* Zr2CrPt [Cmmm, orthorhombic]: DFT (PBEsol) (remark: doubtful: it relaxed to a cell whose proportions differ from the given one's by over 8%) magnetic moment 0.43 μB per formula unit
* PtNi8 [I4/mmm]: DFT (PBEsol) magnetic moment 5.46 μB per formula unit
* Mn3O2F4 [Pmn2_1, orthorhombic]: RPBE magnetic moment 13.00 μB per formula unit
* Te5O12F6 [P-3]: r2SCAN+rVV10 magnetic moment 0.00 μB per formula unit
* Lu2O2Se [P-3m1]: r2SCANh magnetic moment 0.00 μB per formula unit
* WV3Se7Te [P3m1, trigonal]: vdW-DF2 (remark: another spin order may be lower) magnetic moment 2.74 μB per formula unit
* BaGdB4C4 [P4/mbm, tetragonal]: r2SCAN meta-GGA magnetic moment 0.00 μB per formula unit
* NiAlBO4 [Pnma, orthorhombic]: r2SCAN+U magnetic moment 0.00 μB per formula unit
* RbCdSb [P4/nmm, tetragonal]: r2SCAN+rVV10 magnetic moment 0.00 μB per formula unit
* BaLa2VO5 [Immm, orthorhombic]: r2SCAN+U magnetic moment 0.00 μB per formula unit
* CsCl-type RuSi [Pm-3m]: r2SCAN meta-GGA magnetic moment 0.00 μB per formula unit
* BaCaTiF7 [P21/c]: r2SCAN+U (remark: the magnetic order is undecided) magnetic moment 1.0 μB per formula unit
* NaPt8 [P-3m1, trigonal]: DFT (PBEsol) magnetic moment 0.00 μB per formula unit
* Fe5Ni [C2/m, monoclinic]: r2SCAN meta-GGA (remark: not the ground state) magnetic moment 13.56 μB per formula unit
* cubic LaCoO3 [Pm-3m]: DFT (PBEsol) (remark: doubtful; other calculations of this phase find no net moment) magnetic moment 1.47 μB per formula unit
* Ni3Ga [Pm-3m]: DFT (PBE) magnetic moment 0.72 μB per formula unit